Zn₃TeS₂ (#9), tellurium on the sulfur site, site 4a at 0.4 0.26 0.64, in the growth that favours it most; r²SCAN with HSE06 band edges; formation energy at the VBM for charge state +2 0.63 eV; formation energy at the VBM for charge state +1 0.21 eV; formation energy at the VBM for charge state 0 0.10 eV
La2WO6 (Pmn21), C on O's site, site 4b at 0.24 0.8 0.23, in the growth that favours it most; r²SCAN with HSE06 band edges; formation energy at the VBM for charge state +4 -7.24 eV; formation energy at the VBM for charge state +3 -4.38 eV; formation energy at the VBM for charge state +1 1.13 eV; formation energy at the VBM for charge state 0 4.10 eV; formation energy at the VBM for charge state -1 7.43 eV; formation energy at the VBM for charge state -2 10.22 eV
Sb₂AsS₂ (#12), selenium replacing sulfur, site 4i at 0.2 0 0.74, in the growth that favours it most; r²SCAN+rVV10 with HSE06 band edges; formation energy at the VBM for charge state 0 0.00 eV
KSi₂P₃ (#15), silicon self-interstitial, in the growth that favours it most; r²SCAN with HSE06 band edges; formation energy at the VBM for charge state +2 0.77 eV; formation energy at the VBM for charge state +1 1.89 eV; formation energy at the VBM for charge state 0 3.17 eV
Bi₃In₅S₁₂ (#12), indium self-interstitial, in the growth that favours it most; r²SCAN with HSE06 band edges (remark: further charges may be stable); formation energy at the VBM for charge state +3 -3.29 eV; formation energy at the VBM for charge state +2 -2.07 eV; formation energy at the VBM for charge state +1 -0.95 eV
erbium pyrogermanate (Er₂Ge₂O₇), chlorine replacing oxygen, site 8b at 0.06 0.66 0.18, in the growth that favours it most; r²SCAN with HSE06 band edges; formation energy at the VBM for charge state +1 -1.53 eV; formation energy at the VBM for charge state -1 6.99 eV
Sr4SbAsO (I4mm), Ho on Sr's site, site 4b at 0 0.5 0.16, in the growth that favours it most; r²SCAN+rVV10 with HSE06 band edges (remark: further charges may be stable); formation energy at the VBM for charge state +1 -0.82 eV; formation energy at the VBM for charge state 0 0.91 eV
Cd2ZnTe3 (Cc), Co on Zn's site, in the growth that favours it most; r²SCAN+rVV10 with HSE06 band edges; formation energy at the VBM for charge state 0 0.40 eV; formation energy at the VBM for charge state -1 1.84 eV
CuAu-ordered GaAs₀.₅P₀.₅, phosphorus on the arsenic site, in the growth that favours it most; r²SCAN with HSE06 band edges; formation energy at the VBM for charge state 0 -0.05 eV
YCuOSe (#129), yttrium on the copper site, in the growth that favours it most; r²SCAN with HSE06 band edges; formation energy at the VBM for charge state -4 13.93 eV
α-dibismuth triselenide, selenium on the bismuth site, in the growth that favours it most; r²SCAN+rVV10 with HSE06 band edges (remark: further charges may be stable); formation energy at the VBM for charge state +1 0.54 eV; formation energy at the VBM for charge state 0 0.97 eV; formation energy at the VBM for charge state -1 1.35 eV
heidornite (Na₂Ca₃B₅O₈(SO₄)₂(OH)₂Cl), calcium vacancy defect, site 4e at 0 0.39 0.25, in the growth that favours it most; r²SCAN with HSE06 band edges; formation energy at the VBM for charge state +1 4.39 eV; formation energy at the VBM for charge state -1 5.35 eV; formation energy at the VBM for charge state -2 7.97 eV
SrCa₂P₂ (#164), lanthanum replacing strontium, in the growth that favours it most; r²SCAN+rVV10 with HSE06 band edges; formation energy at the VBM for charge state +1 -1.38 eV; formation energy at the VBM for charge state 0 0.82 eV
alpha-TiNBr (Pmmn), Al on Ti's site, in equilibrium with the phases into which the crystal would decompose; r²SCAN+rVV10 with HSE06 band edges; formation energy at the VBM for charge state +1 2.32 eV; formation energy at the VBM for charge state -1 2.38 eV
ordered GaSb₀.₇₅As₀.₂₅ (#215), oxygen replacing antimony, in the growth that favours it most; r²SCAN+rVV10 with HSE06 band edges; formation energy at the VBM for charge state +1 2.37 eV; formation energy at the VBM for charge state 0 2.82 eV; formation energy at the VBM for charge state -1 2.95 eV; formation energy at the VBM for charge state -2 4.19 eV
dipotassium disilicate (K₂Si₂O₅) (#9), potassium vacancy defect, site 4a at 0.16 0.22 0.6, in the growth that favours it most; r²SCAN with HSE06 band edges (remark: further charges may be stable); formation energy at the VBM for charge state 0 1.19 eV; formation energy at the VBM for charge state -1 3.20 eV